First-principles data

AlInBP₃ in P3m1 / LDA / elastic constant C33 233.2 GPa / elastic constant C44 41.54 GPa / Poisson's ratio (Hill average) 0.281 / Vickers hardness (empirical estimate) 6.974 GPa / longitudinal speed of sound in a polycrystal 6.431 km/s / transverse speed of sound in a polycrystal 3.549 km/s
fergusonite yttrium niobate(010) surface, terminated by 2 O over Y, from the bulk band edges / r2SCAN / surface electron affinity 3.5 eV
UNaI₆ in C2 / r2SCAN+U / elastic constant (C11) 8.6 GPa / elastic constant (C12) 4.3 GPa / elastic constant (C13) 4.0 GPa / elastic constant (C22) 13.1 GPa / elastic constant (C23) 5.9 GPa / elastic constant (C33) 14.7 GPa
chalcopyrite CuBSe₂(110) surface, 3.7 Å slab / HISS / calculated smallest direct gap 3.437 eV
Ta₂Se₉ in P-1 / r2SCAN+rVV10 / energy above hull 31 meV/atom / cohesive energy 4.25 eV/atom / density 6.27 g/cm³ / formation energy with spin-orbit coupling -0.519 eV/atom
C2H9MnNO7P2 in Cc / r2SCAN+U+rVV10 / formation energy -1.2 eV per atom
TaMgF₆ in C2/m / r2SCAN / electron effective mass 18.00 electron masses
In₃Zn₂Ba₈ in P2/m / r2SCAN / elastic constant (C11) 28.7 GPa / elastic constant (C12) 5.8 GPa / elastic constant (C13) 11.4 GPa / elastic constant (C22) 32.4 GPa / elastic constant (C23) 10.2 GPa / elastic constant (C33) 26.6 GPa
TaSn₂Tl₃Se₆ in C2/m / r2SCAN+rVV10 / electrons per atom (filled shells, Tl 6s) 1.9 / band centre from the valence band top (filled shells, Tl 6s) -5.51 eV / electrons per atom (filled shells, Tl 6p) 1.0 / electrons per atom (filled shells, Sn 5s) 1.8 / band centre from the valence band top (filled shells, Sn 5s) -6.19 eV / electrons per atom (filled shells, Sn 5p) 1.7
Mn₂SrAs₂ in P-3m1 / PBEsol / formation energy -0.5 eV per atom
half-Heusler ZrNiGe in F-43m, at 600 K / r2SCAN / cubic forces at classical thermal displacements percent of harmonic 17 / four phonon percent of heat carrying phonons scattering 12 / tunnelling percent of conductivity 1
HfS2 in P21/m, electrons / HSE06 + SOC / Seebeck coefficient at 600 K (doping 1e+18 per cm³) -526 μV/K / Seebeck coefficient at 600 K (doping 1e+19 per cm³) -330 μV/K / Seebeck coefficient at 600 K (doping 1e+20 per cm³) -160 μV/K / Seebeck coefficient at 600 K (doping 1e+21 per cm³) -89 μV/K
CuNi₄La in P-6m2 / r2SCAN / mean Bader charge (La) 1.46 e / mean Bader charge (Ni) -0.31 e / mean Bader charge (Cu) -0.22 e
Fe₂SrO₄ in P2₁ / r2SCAN+U / density 4.20 g/cm³ / energy above competing phases 8 meV/atom
Y4GaAlO in Cmcm / r2SCAN / electrons per atom (filled shells, Al 3p) 2.6 / band centre from the Fermi level (filled shells, Al 3p) -1.44 eV / electrons per atom (filled shells, O 2p) 4.8 / band centre from the Fermi level (filled shells, O 2p) -6.21 eV
titanium in copper at 500 K / r2SCAN / free energy of segregation to grain boundaries -0.433 eV / segregation energy at the deepest site -0.527 eV / volume added per dissolved atom 5.16 Å³